Calculated properties

Task: estimate the r2SCAN+rVV10 result for RuB2 (Pnma).
Answer: net moment 0.0 μB per atom